DFT results

Q: What does PBE give for BeZnTe2 (P-4m2)?
A: The energy of mixing from ZnTe and BeTe in the F-43m structure is 22.07 meV/atom.